Tl2Cd2Te3 in Pnnm by r2SCAN → total magnetic moment 0.00 μB per formula unit
orthorhombic ZrCuNaSe$_3$ in Cmcm by PBE → net magnetic moment 0.00 μB/formula unit
NaGaI2 in Cmcm by r2SCAN+rVV10 → net magnetic moment per formula unit 0.00 μB
rock-salt SnP in Fm-3m by r2SCAN+rVV10 → net magnetic moment 0.00 μB/formula unit
tetragonal Pt$_4$YCaSi$_4$ in P4mm by r2SCAN → magnetic moment per formula unit 0.00 μB
tetragonal AuPt$_4$Fe in P4/mmm by r2SCAN → total spin moment per formula unit 4.23 μB
monoclinic GaSc$_3$N$_4$ in P2/m by r2SCAN → net moment 0.00 μB/formula unit
orthorhombic NaNdC$_2$O$_6$ in Pmc2$_1$ by r2SCAN (remark: 4f moments left out) → total spin moment per formula unit 0.00 μB
cubic double perovskite InCs$_2$SbBr$_6$ by HSEsol → net moment 0.00 μB/formula unit
CsNaAc2O4 in R3m by r2SCAN → total spin moment 0.00 μB per formula unit
monoclinic BiAu$_2$YLa$_4$ in C2/m by r2SCAN+rVV10 (remark: the magnetic order is undecided) → net magnetic moment 0.00 μB per formula unit
LiPd7 in Fm-3m by r2SCAN → magnetic moment per formula unit 2.42 μB
rhombohedral Ti$_2$Li$_2$ON$_2$ in R-3m by r2SCAN → net moment per formula unit 0.00 μB
tetragonal SnCd$_2$Se$_4$ in I-4 by r2SCAN+rVV10 → net moment per formula unit 0.00 μB
monoclinic ScNiSbO$_5$ in Cc by r2SCAN+U → magnetic moment 0.00 μB/formula unit
orthorhombic NpAcCe$_2$O$_8$ in Pmmm by r2SCAN → net moment per formula unit 0.00 μB
Cu2CdSiO4 in Pc by r2SCAN → total spin moment per formula unit 0.00 μB
TiV3S5Te3 in P3m1 by HSE06+D3(BJ) (remark: another spin order may be lower) → net magnetic moment 3.29 μB per formula unit
Ca2NiIn2O6 in I4/mmm by r2SCAN (remark: another spin order may be lower) → magnetic moment 1.38 μB per formula unit
Rh2ZnSi in Fm-3m by r2SCAN → net magnetic moment 0.00 μB/formula unit
hexagonal FeI$_3$ in P6$_3$/mcm by rev-vdW-DF2 (remark: other calculations of this phase find no net moment) → net magnetic moment per formula unit 1.01 μB
tetragonal U$_2$O$_{11}$AsP in I-4m2 by r2SCAN → magnetic moment per formula unit 0.00 μB
tetragonal MnNaRbI$_4$ in I-4 by r2SCAN+U (remark: the magnetic order is undecided) → magnetic moment 0.00 μB per formula unit
trigonal MnCuNaSe$_2$ in P3m1 by LDA (remark: other calculations of this phase find no net moment) → magnetic moment 5.0 μB per formula unit
rhombohedral RbCN in R3m by r2SCAN → magnetic moment 0.00 μB/formula unit
triclinic WZr$_3$Ba$_2$F$_{20}$ in P1 by r2SCAN (remark: the magnetic order is undecided) → net moment per formula unit 2.00 μB
tetragonal IrFe$_6$Si in P4/mmm by r2SCAN → magnetic moment 16.71 μB/formula unit
orthorhombic MnSO$_3$·H$_2$O in Ama2 by r2SCAN+U → magnetic moment 0.00 μB/formula unit
orthorhombic Al$_4$W$_{30}$BaGe$_2$B$_{32}$ in Cmmm by r2SCAN → net magnetic moment 0.00 μB/formula unit
tetragonal ZrScN$_2$ in P4/mmm by r2SCAN → magnetic moment 0.00 μB per formula unit
KTlIn2TeSe3 in C2/c by r2SCAN+rVV10 → magnetic moment 0.00 μB per formula unit
monoclinic MoBr$_3$ in C2/m by vdW-DF-cx → net magnetic moment per formula unit 0.00 μB